AgGaOS (space group P21/c), hole carriers
functional: HSE06 with spin–orbit coupling
Seebeck coefficient at 300 K (doping 1e+18 per cm³): 709 μV/K
Seebeck coefficient at 300 K (doping 1e+19 per cm³): 511 μV/K
Seebeck coefficient at 300 K (doping 1e+20 per cm³): 314 μV/K
Seebeck coefficient at 300 K (doping 1e+21 per cm³): 129 μV/K

Mg2(PO4)Cl (space group Pna21), holes
functional: HSE06 with spin–orbit coupling
remark: The holes are so heavy that they may hop rather than move in bands, which the calculation assumes
Seebeck coefficient at 300 K (doping 1e+18 per cm³): 823 μV/K
Seebeck coefficient at 300 K (doping 1e+19 per cm³): 624 μV/K
Seebeck coefficient at 300 K (doping 1e+20 per cm³): 426 μV/K
Seebeck coefficient at 300 K (doping 1e+21 per cm³): 227 μV/K

NaEr(PO4)F (space group C2/m), n-type carriers
functional: r2SCAN with spin–orbit coupling
Seebeck coefficient at 300 K (doping 1e+18 per cm³): -404 μV/K
Seebeck coefficient at 300 K (doping 1e+19 per cm³): -213 μV/K
Seebeck coefficient at 300 K (doping 1e+20 per cm³): -68 μV/K

Cs7Au5O2 (space group Immm), electrons
functional: r2SCAN with spin–orbit coupling
remark: The undoped crystal's own electrons and holes change the coefficient by 10 μV/K or more up to 10¹⁸ per cm³ at 900 K, and the second set's often at heavier doping and lower temperature too. Those values hang on the gap, and on giving electrons and holes the same relaxation time. r2SCAN usually makes a gap too narrow. HSE06 gives these bands a gap of 1.71 eV
Seebeck coefficient at 300 K (doping 1e+18 per cm³): -442 μV/K
Seebeck coefficient at 300 K (doping 1e+19 per cm³): -258 μV/K
Seebeck coefficient at 300 K (doping 1e+20 per cm³): -115 μV/K
Seebeck coefficient at 300 K (doping 1e+21 per cm³): -24 μV/K

Cu3NbTe3Se (space group R3m), n-type carriers
functional: r2SCAN with spin–orbit coupling
remark: The undoped crystal's own electrons and holes change the coefficient by 10 μV/K or more up to 10¹⁸ per cm³ at 900 K, and the second set's often at heavier doping and lower temperature too. Those values hang on the gap, and on giving electrons and holes the same relaxation time. r2SCAN usually makes a gap too narrow. HSE06 gives these bands a gap of 1.40 eV
Seebeck coefficient at 300 K (doping 1e+18 per cm³): -602 μV/K
Seebeck coefficient at 300 K (doping 1e+19 per cm³): -405 μV/K
Seebeck coefficient at 300 K (doping 1e+20 per cm³): -214 μV/K
Seebeck coefficient at 300 K (doping 1e+21 per cm³): -67 μV/K

HfNiSi (space group Pnma), hole carriers
functional: r2SCAN with spin–orbit coupling
remark: The undoped crystal's own electrons and holes change the coefficient by 10 μV/K or more up to 10²⁰ per cm³ at 300 K, up to 10²¹ at 600 K and up to 10²¹ at 900 K, and the second set's often at heavier doping and lower temperature too. Those values, of which some even have their sign reversed, hang on the overlap, and on giving electrons and holes the same relaxation time. HSE06 gives these bands no gap
Seebeck coefficient at 300 K (doping 1e+18 per cm³): -44 μV/K
Seebeck coefficient at 300 K (doping 1e+19 per cm³): -43 μV/K
Seebeck coefficient at 300 K (doping 1e+20 per cm³): -31 μV/K
Seebeck coefficient at 300 K (doping 1e+21 per cm³): 36 μV/K

LaPdSbO6 (space group P-31c), hole carriers
functional: HSE06 with spin–orbit coupling
remark: The holes are so heavy that they may hop rather than move in bands, which the calculation assumes
Seebeck coefficient at 300 K (doping 1e+18 per cm³): 782 μV/K
Seebeck coefficient at 300 K (doping 1e+19 per cm³): 584 μV/K
Seebeck coefficient at 300 K (doping 1e+20 per cm³): 387 μV/K
Seebeck coefficient at 300 K (doping 1e+21 per cm³): 197 μV/K

DyAgTe2 (space group P-421m), hole carriers
functional: HSE06
Seebeck coefficient at 300 K (doping 1e+18 per cm³): 375 μV/K
Seebeck coefficient at 300 K (doping 1e+19 per cm³): 188 μV/K
Seebeck coefficient at 300 K (doping 1e+20 per cm³): 74 μV/K
Seebeck coefficient at 300 K (doping 1e+21 per cm³): 43 μV/K

NaY(PO4)F (space group C2/m), hole carriers
functional: r2SCAN with spin–orbit coupling
remark: The holes are so heavy that they may hop rather than move in bands, which the calculation assumes
Seebeck coefficient at 300 K (doping 1e+18 per cm³): 783 μV/K
Seebeck coefficient at 300 K (doping 1e+19 per cm³): 585 μV/K
Seebeck coefficient at 300 K (doping 1e+20 per cm³): 387 μV/K
Seebeck coefficient at 300 K (doping 1e+21 per cm³): 196 μV/K

ZrCoP (space group Pnma), hole carriers
functional: r2SCAN with spin–orbit coupling
remark: The undoped crystal's own electrons and holes change the coefficient by 10 μV/K or more up to 10²¹ per cm³ at 300 K, up to 10²¹ at 600 K and up to 10²¹ at 900 K, and the second set's often at heavier doping and lower temperature too. Those values, of which some even have their sign reversed, hang on the overlap, and on giving electrons and holes the same relaxation time. r2SCAN can close a real gap. HSE06 gives these bands no gap
Seebeck coefficient at 300 K (doping 1e+18 per cm³): -18 μV/K
Seebeck coefficient at 300 K (doping 1e+19 per cm³): -18 μV/K
Seebeck coefficient at 300 K (doping 1e+20 per cm³): -9 μV/K
Seebeck coefficient at 300 K (doping 1e+21 per cm³): 52 μV/K

gamma-WO3, hole carriers
functional: r2SCAN with spin–orbit coupling
Seebeck coefficient at 300 K (doping 1e+18 per cm³): 734 μV/K
Seebeck coefficient at 300 K (doping 1e+19 per cm³): 536 μV/K
Seebeck coefficient at 300 K (doping 1e+20 per cm³): 338 μV/K
Seebeck coefficient at 300 K (doping 1e+21 per cm³): 150 μV/K

CsCl-type TiFe, n-type carriers
functional: r2SCAN with spin–orbit coupling
remark: The undoped crystal's own electrons and holes change the coefficient by 10 μV/K or more up to 10²¹ per cm³ at 300 K, up to 10²¹ at 600 K and up to 10²¹ at 900 K, and the second set's often at heavier doping and lower temperature too. Those values, of which some even have their sign reversed, hang on the overlap, and on giving electrons and holes the same relaxation time. HSE06 gives these bands no gap
Seebeck coefficient at 300 K (doping 1e+18 per cm³): 4 μV/K
Seebeck coefficient at 300 K (doping 1e+19 per cm³): 4 μV/K
Seebeck coefficient at 300 K (doping 1e+20 per cm³): 4 μV/K
Seebeck coefficient at 300 K (doping 1e+21 per cm³): 4 μV/K